First-principles data

We ran DFT (PBEsol) on trigonal PbSi₅ [P3m1, no. 156] and found that its cell volume (6 atoms) is 136.3 Å³.